Calculations on CaTlSbBr2F4 (space group C2) with PBEsol yield a unit cell volume of 435.6 Å³ and a number of formula units Z of 2.

With PET-OMat-S (machine-learned potential), we obtain for hexagonal CsCrF$_4$ (space group #189) a cell volume of 332.1 Å³, a number of formula units Z of 3 and a volume per atom of 18.45 Å³.